When Ta8Zn (space group I4/mmm, tetragonal) is calculated with r²SCAN, the elastic stiffness constant C11 is 237 GPa, the elastic stiffness constant C12 is 192 GPa, the elastic stiffness constant C13 is 152 GPa, the elastic stiffness constant C33 is 261 GPa, the elastic stiffness constant C44 is 76.9 GPa and the elastic stiffness constant C66 is 68.3 GPa.

We ran r²SCAN on Au3Co2Nb3 (space group P4/mmm, tetragonal) and found that its formation enthalpy is -0.12 eV per atom.

When ferric selenite (space group P6_3/m, hexagonal) is calculated with r²SCAN0, the Fe spin moment is 4.06 Bohr magnetons.

We ran r²SCAN+rVV10 on the CuZn(110)–monolayer SnS interface and found that its unrelaxed separation energy per unit area is 0.816 J/m², its monolayer–substrate separation is 2.642 angstrom, its WF of the contact is 4.840 eV and its change in vacuum level upon adsorption of the 2D material is -0.613 eV.

We ran r²SCAN on Bi2W2O9 (space group Pbcn) (at 300 K) and found that its upper cut-off frequency enclosing 50% of the integrated spectral thermal conductivity κ(ω) for 100 nm grains is 92 cm^-1 and its upper cut-off frequency enclosing 90% of the integrated spectral thermal conductivity κ(ω) for 100 nm grains is 413 cm^-1.

When indium tin gallium oxide glass (In0.64Sn0.24Ga0.12O1.62) is calculated with r²SCAN+rVV10 (remark: a learned potential made the glass), the clamped-ion relative permittivity is 4.37 and the ε_static is 15.9.

When InK4La3O8 (space group R-3m, rhombohedral) is calculated with r²SCAN, the convex hull distance ΔE_hull is 59 meV/atom, the cohesive energy per atom is 5.06 eV per atom and the volumetric mass density is 4.82 g/cm³.

We ran r²SCAN on the (101) Ag2Sc surface (space group I4/mmm, tetragonal) (terminated by Ag over Ag) and found that its E_vac − E_F is 3.88 eV.